First-principles data

When tetragonal BaAu4SnSb2 [P4/mmm] is calculated with r²SCAN+rVV10, the field gradient Vzz (Ba) is -4.10 ×10²¹ V/m², the field gradient's asymmetry (Ba) is 0.00, the quadrupole coupling size (Ba) is 23.4 MHz, the highest NQR line (Ba) is 11.7 MHz, the field gradient Vzz (Sb) is 19.5 ×10²¹ V/m² and the field gradient's asymmetry (Sb) is 0.00.
We ran r²SCAN+rVV10 on trigonal Nb3SI4Br3 [P3m1] and found that its field gradient Vzz (Nb) is -10.5 ×10²¹ V/m², its field gradient's asymmetry (Nb) is 0.02, its quadrupole coupling size (Nb) is 80.9 MHz, its highest NQR line (Nb) is 13.5 MHz, its field gradient Vzz (S) is -2.80 ×10²¹ V/m² and its field gradient's asymmetry (S) is 0.00.
When tetragonal ScMgCu4Sn2 [P4/mmm] is calculated with r2SCAN meta-GGA, the field gradient Vzz (Sc) is 0.13 ×10²¹ V/m², the field gradient's asymmetry (Sc) is 0.00, the quadrupole coupling size (Sc) is 0.717 MHz, the highest NQR line (Sc) is 0.154 MHz, the field gradient Vzz (Mg) is 0.50 ×10²¹ V/m² and the field gradient's asymmetry (Mg) is 0.00.
When monoclinic Rb2Hg2PdCl8 [C2/m] is calculated with r²SCAN+rVV10, the field gradient Vzz (Rb) is -2.57 ×10²¹ V/m², the field gradient's asymmetry (Rb) is 0.26, the quadrupole coupling size (Rb) is 8.30 MHz and the highest NQR line (Rb) is 4.19 MHz.
We ran r²SCAN+rVV10 on trigonal P (elemental phosphorus) [P-3m1] and found that its field gradient Vzz (P) is -6.91 ×10²¹ V/m² and its field gradient's asymmetry (P) is 0.00.
When tetragonal SrNi2GeAs [I4mm] is calculated with r2SCAN meta-GGA, the field gradient Vzz (As) is 11.9 ×10²¹ V/m², the field gradient's asymmetry (As) is 0.00, the quadrupole coupling size (As) is 89.7 MHz and the highest NQR line (As) is 44.8 MHz.
When tetragonal HfTiZnIn [P4mm] is calculated with r2SCAN meta-GGA, the field gradient Vzz (Hf) is 12.8 ×10²¹ V/m², the field gradient's asymmetry (Hf) is 0.00, the quadrupole coupling size (Hf) is 1046 MHz, the highest NQR line (Hf) is 224 MHz, the field gradient Vzz (Ti) is 0.84 ×10²¹ V/m² and the field gradient's asymmetry (Ti) is 0.00.
When tetragonal SrRhIrGe2 [P4/nmm] is calculated with r2SCAN meta-GGA, the field gradient Vzz (Sr) is 1.94 ×10²¹ V/m², the field gradient's asymmetry (Sr) is 0.00, the quadrupole coupling size (Sr) is 14.3 MHz, the highest NQR line (Sr) is 2.39 MHz and the field gradient's asymmetry (Rh) is 0.00.
When monoclinic Gd(SeO4)Cl [C2/m] is calculated with r2SCAN meta-GGA, the field gradient Vzz (Gd) is -1.67 ×10²¹ V/m², the field gradient's asymmetry (Gd) is 0.73, the quadrupole coupling size (Gd) is 51.2 MHz, the highest NQR line (Gd) is 27.8 MHz, the field gradient Vzz (Se) is -3.89 ×10²¹ V/m² and the field gradient's asymmetry (Se) is 1.
We ran r²SCAN+rVV10 on EuCd2As2 [P-3m1] and found that its field gradient Vzz (As) is -0.32 ×10²¹ V/m², its field gradient's asymmetry (As) is 0.00, its quadrupole coupling size (As) is 2.39 MHz and its highest NQR line (As) is 1.20 MHz.
When tetragonal Sr2Ir4Ga3Sn [P-4m2] is calculated with r2SCAN meta-GGA, the field gradient Vzz (Sr) is 0.84 ×10²¹ V/m², the field gradient's asymmetry (Sr) is 0.04, the quadrupole coupling size (Sr) is 6.19 MHz, the highest NQR line (Sr) is 1.03 MHz, the field gradient Vzz (Sn) is -5.74 ×10²¹ V/m² and the field gradient's asymmetry (Sn) is 0.00.
We ran r2SCAN meta-GGA on triclinic Ni2Ru2Ir5 [P-1] and found that its field gradient Vzz (Ni) is -2.16 ×10²¹ V/m², its field gradient's asymmetry (Ni) is 0.45, its quadrupole coupling size (Ni) is 8.47 MHz, its highest NQR line (Ni) is 4.37 MHz and its field gradient Vzz (Ru) is 2.43 ×10²¹ V/m².
We ran r²SCAN+U on Ca2FeTa2O8 [C2/c] and found that its field gradient Vzz (Ca) is 4.19 ×10²¹ V/m², its field gradient's asymmetry (Ca) is 0.87, its quadrupole coupling size (Ca) is 4.13 MHz, its highest NQR line (Ca) is 0.813 MHz, its field gradient Vzz (Fe) is 12.3 ×10²¹ V/m² and its field gradient's asymmetry (Fe) is 0.18.
We ran r2SCAN meta-GGA on monoclinic KNa3Cu2P2 [Pm] and found that its field gradient Vzz (K) is -1.62 ×10²¹ V/m², its field gradient's asymmetry (K) is 0.20, its quadrupole coupling size (K) is 2.36 MHz, its highest NQR line (K) is 1.19 MHz, its field gradient Vzz (Cu) is -9.89 ×10²¹ V/m² and its field gradient's asymmetry (Cu) is 0.19.
We ran r2SCAN meta-GGA on rhombohedral Ga2O3 (gallium sesquioxide) [R-3] and found that its field gradient Vzz (O) is -5.24 ×10²¹ V/m², its field gradient's asymmetry (O) is 0.41, its quadrupole coupling size (O) is 3.24 MHz and its highest NQR line (O) is 0.944 MHz.
We ran r2SCAN meta-GGA on monoclinic SrGa2GeO6 [C2/c] and found that its field gradient Vzz (Sr) is -9.54 ×10²¹ V/m², its field gradient's asymmetry (Sr) is 0.71, its quadrupole coupling size (Sr) is 70.4 MHz, its highest NQR line (Sr) is 11.2 MHz, its field gradient Vzz (Ga) is -8.78 ×10²¹ V/m² and its field gradient's asymmetry (Ga) is 0.81.
We ran r2SCAN meta-GGA on cubic Fe13Ge3 [Pm-3m] and found that its field gradient Vzz (Ge) is -1.06 ×10²¹ V/m², its field gradient's asymmetry (Ge) is 0.00, its quadrupole coupling size (Ge) is 5.00 MHz and its highest NQR line (Ge) is 0.834 MHz.
We ran r²SCAN+rVV10 on orthorhombic TeO2 (tellurium(IV) oxide) [Pnma] and found that its field gradient Vzz (Te) is -62.1 ×10²¹ V/m² and its field gradient's asymmetry (Te) is 0.33.
When tetragonal MnFeZn6 [P4/mmm] is calculated with r2SCAN meta-GGA, the field gradient Vzz (Mn) is -0.24 ×10²¹ V/m², the field gradient's asymmetry (Mn) is 0.00, the quadrupole coupling size (Mn) is 1.90 MHz, the highest NQR line (Mn) is 0.571 MHz, the field gradient Vzz (Fe) is -2.74 ×10²¹ V/m² and the field gradient's asymmetry (Fe) is 0.00.
When triclinic Mn3Fe2Nb(PO4)6 [P1] is calculated with r²SCAN+U, the field gradient Vzz (Nb) is -5.45 ×10²¹ V/m², the field gradient's asymmetry (Nb) is 0.89, the quadrupole coupling size (Nb) is 42.2 MHz and the highest NQR line (Nb) is 6.55 MHz.
When Na2Ag2PaTe4 [C2/m] is calculated with r²SCAN+rVV10, the field gradient Vzz (Na) is 0.50 ×10²¹ V/m², the field gradient's asymmetry (Na) is 0.20, the quadrupole coupling size (Na) is 1.25 MHz, the highest NQR line (Na) is 0.632 MHz, the field gradient Vzz (Ag) is 1.77 ×10²¹ V/m² and the field gradient's asymmetry (Ag) is 0.60.
We ran r2SCAN meta-GGA on Mg4Pd15Sb [P4/mmm] and found that its field gradient Vzz (Sb) is 1.38 ×10²¹ V/m², its field gradient's asymmetry (Sb) is 0.00, its quadrupole coupling size (Sb) is 18.1 MHz and its highest NQR line (Sb) is 5.44 MHz.
We ran r²SCAN+rVV10 on monoclinic CrPSeS3 [C2/m] and found that its field gradient Vzz (Se) is 33.5 ×10²¹ V/m² and its field gradient's asymmetry (Se) is 0.08.
We ran r2SCAN meta-GGA on rhombohedral Rb2Pd3PtO6 [R-3m] and found that its field gradient Vzz (Rb) is -10.1 ×10²¹ V/m², its field gradient's asymmetry (Rb) is 0.00, its quadrupole coupling size (Rb) is 32.5 MHz, its highest NQR line (Rb) is 16.3 MHz, its field gradient Vzz (O) is -5.33 ×10²¹ V/m² and its field gradient's asymmetry (O) is 1.
We ran r2SCAN meta-GGA on monoclinic Y2Nb4In3C3 [C2/c] and found that its field gradient Vzz (Y) is 3.69 ×10²¹ V/m² and its field gradient's asymmetry (Y) is 0.64.
We ran r2SCAN meta-GGA on monoclinic Ca8Rh2Cu [Cm] and found that its field gradient Vzz (Rh) is -5.58 ×10²¹ V/m², its field gradient's asymmetry (Rh) is 0.18, its field gradient Vzz (Cu) is 2.03 ×10²¹ V/m², its field gradient's asymmetry (Cu) is 0.65, its quadrupole coupling size (Cu) is 10.8 MHz and its highest NQR line (Cu) is 5.76 MHz.
When orthorhombic CeIn2WO8 [Cmmm] is calculated with r2SCAN meta-GGA, the field gradient Vzz (W) is -6.74 ×10²¹ V/m² and the field gradient's asymmetry (W) is 0.41.
When hexagonal Nb3S4 [P63/m] is calculated with r2SCAN meta-GGA, the field gradient Vzz (Nb) is -4.48 ×10²¹ V/m², the field gradient's asymmetry (Nb) is 0.27, the quadrupole coupling size (Nb) is 34.7 MHz and the highest NQR line (Nb) is 5.75 MHz.
When cubic Ti6ZnSn [Pm-3] is calculated with r2SCAN meta-GGA, the field gradient Vzz (Ti) is 3.33 ×10²¹ V/m², the field gradient's asymmetry (Ti) is 0.45, the quadrupole coupling size (Ti) is 19.9 MHz, the highest NQR line (Ti) is 4.17 MHz, the field gradient Vzz (Zn) is -0.24 ×10²¹ V/m² and the field gradient's asymmetry (Zn) is 0.86.
We ran r²SCAN+U on trigonal RaFeTeO6 [P312] and found that its field gradient Vzz (O) is 10.2 ×10²¹ V/m², its field gradient's asymmetry (O) is 0.36, its quadrupole coupling size (O) is 6.32 MHz and its highest NQR line (O) is 1.85 MHz.
When tetragonal Sc2AgIn [P4/mmm] is calculated with r2SCAN meta-GGA, the field gradient Vzz (In) is -7.83 ×10²¹ V/m², the field gradient's asymmetry (In) is 0.00, the quadrupole coupling size (In) is 146 MHz and the highest NQR line (In) is 24.4 MHz.
When orthorhombic Cs2PdAs2 [Cmcm] is calculated with r²SCAN+rVV10, the field gradient Vzz (As) is 14.0 ×10²¹ V/m², the field gradient's asymmetry (As) is 0.05, the quadrupole coupling size (As) is 106 MHz and the highest NQR line (As) is 52.8 MHz.